DFT results

tetragonal Nb-Pd compound NbPd [P4/mmm] by DFT (r2SCAN) → min. optical phonon freq. at Γ (imag. as negative) 141.9 cm⁻¹, directionally averaged linear coefficient of thermal expansion (CTE) at 300 K 8.890 ppm/°C, linear thermal expansivity normal to the c-axis at 300 K 8.357 ppm/°C, CTE ∥ c at 300 K 9.957 ppm/°C, mean Gruneisen parameter ⟨γ⟩ (300 K) 2.200, Cp at 300 K 49.40 J/(mol K)
orthorhombic CuLaSrTe2S [Cmcm] by r²SCAN+rVV10 → heat capacity at 50 K and constant volume 70.2 J/(mol K), heat capacity at 100 K and constant volume 116.4 J/(mol K), heat capacity at 200 K and constant volume 139.2 J/(mol K), heat capacity at 298 K and constant volume 144.6 J/(mol K), heat capacity at 600 K and constant volume 148.2 J/(mol K), heat capacity at 1000 K and constant volume 149.4 J/(mol K)
trigonal TiTa4CN4 [P3m1] by PBEsol+DMFT → linear specific heat coefficient γ 14.21 mJ/(mol K²)
monoclinic vanadium platinum germanide VPtGe [P21/m] by PBEsol+DMFT → linear specific heat coefficient γ 4.731 mJ/(mol K²)